formula & space group & case & theory & remark & lowest optical phonon at the zone centre (negative if imaginary) [cm⁻¹] \\
\hline
GaCl$_{3}$ (gallium chloride) & No. 2 & external pressure of 3 GPa & DFT-LDA & doubtful & 57.06 \\